First-principles data

- ScPt2 (Pnma, orthorhombic): DFT-r2SCAN position of the reflectivity dip 420 nm, minimum reflectance of the dip 46 %
- CaYRh2 (P4/mmm, tetragonal): DFT-r2SCAN position of the reflectivity dip 440 nm, minimum reflectance of the dip 34 %
- Y6Cu5Al (Cmmm, orthorhombic): DFT-r2SCAN position of the reflectivity dip 420 nm, minimum reflectance of the dip 36 %
- Ti5NbRh4 (P4/mmm, tetragonal): DFT-r2SCAN position of the reflectivity dip 480 nm, minimum reflectance of the dip 45 %
- La3SbI3 (I4_132, cubic): r²SCAN+rVV10 position of the reflectivity dip 510 nm, minimum reflectance of the dip 13 %
- Ca2Ir3Al9 (Cmcm): DFT-r2SCAN position of the reflectivity dip 580 nm, minimum reflectance of the dip 29 %
- Ti4GaC2Sb (P-6m2, hexagonal): DFT-r2SCAN position of the reflectivity dip 440 nm, minimum reflectance of the dip 39 %
- LaNiCuAl2 (P4/nmm, tetragonal): DFT-r2SCAN position of the reflectivity dip 480 nm, minimum reflectance of the dip 48 %
- ScTaFe2 (P4/mmm, tetragonal): DFT-r2SCAN position of the reflectivity dip 690 nm, minimum reflectance of the dip 52 %
- yttrium hexaboride (Pm-3m, cubic): DFT-r2SCAN position of the reflectivity dip 620 nm, minimum reflectance of the dip 5 %
- Er3InN (Pm-3m, cubic): DFT-r2SCAN position of the reflectivity dip 450 nm, minimum reflectance of the dip 47 %
- YCoIrB2 (I-4m2): DFT-r2SCAN position of the reflectivity dip 410 nm, minimum reflectance of the dip 37 %